First-principles data

F₆In₂Si (No. 164)
functional: r2SCAN
splitting of the top two valence bands: 0.16 eV

HfNbSi2P2 (P4mm)
functional: r2SCAN
interband imaginary permittivity ε″ at 3 eV: 25
interband imaginary permittivity ε″ at 5 eV: 16

MgCd2O3 (P-3m1), carriers: holes
functional: HSE06
mh* in the lightest direction (HSE06): 0.74 m_0
largest eigenvalue of the HSE06 hole effective mass tensor: 1.54 m_0
assured HSE06 hole DOS effective mass: 3.61 m_0
hole Fermi surface complexity factor (HSE06): 16.4
assured valence-band Fermi surface complexity factor Nv*K* from HSE06: 3.1
min[E_VB1(k) − E_VB2(k)] for the top two valence bands near the VBM (HSE06): 0.00 eV

Ag₅MgY₄ (No. 123)
functional: r2SCAN
absorption cross section per particle volume (C_abs/V) for a small sphere immersed in water, 400 to 700 nm: 32 μm²/μm³
absorption cross section per particle volume (C_abs/V) for a small sphere immersed in water, 700 to 1350 nm: 6.7 μm²/μm³

NaNb₂O₆Rb (No. 6), lattice parameters set to KNaNb₂O₆ values
functional: TPSSh
calculated band gap: 2.89 eV

cesium perrhenate (CsReO₄) (No. 62), (001) slab, terminated by O over O and Re
functional: r2SCAN
surface relaxation Δz of the outer O atoms (relative to the slab center, outward positive): -0.06 Å

CuGaMnNi (No. 216)
functional: r2SCAN
plasma energy ħω_p: 6.82 eV
vF,rms: 7.17 ×10⁵ m/s
ρλ: 8.22 ×10⁻¹⁶ Ω m²
spin polarization of the current: 53 %

HfNZr₄ (No. 15)
functional: r2SCAN
Bader partial charge averaged over Hf sites: -0.65 e
Bader partial charge averaged over Zr sites: 0.65 e
Bader partial charge averaged over N sites: -1.96 e

B₂H₈NaRb (No. 156)
functional: r2SCAN
electron density-of-states effective mass: 0.80 m_0
Nc at 300 K: 1.8e+19 per cm³
energy offset of the second conduction band from the first: 1.02 eV
effective mass of holes: 13 m_0
hole density-of-states effective mass: 27 m_0
effective valence band density of states (300 K): 3.4e+21 per cm³

ErMn₂ (No. 194)
functional: r2SCAN
lightness (L*): 76
CIELAB a*: 2
CIE 1976 b* coordinate: 3
chroma (C*ab): 4

tetragonal beryllium sulfate, start: r²SCAN
functional: G0W0@r2SCAN
minimum direct gap from r²SCAN-based G₀W₀: 11.17 eV
difference between the direct and fundamental band gaps (G0W0 from r2SCAN): 0.09 eV

H₄Mg₇O₂₄P₆ (No. 2)
functional: r2SCAN
single-crystal elastic constant C24: -0.1 GPa
single-crystal elastic constant C25: -0.5 GPa
single-crystal elastic constant C26: -2.0 GPa
single-crystal elastic constant C34: -4.6 GPa
single-crystal elastic constant C35: -10.6 GPa
single-crystal elastic constant C36: -2.2 GPa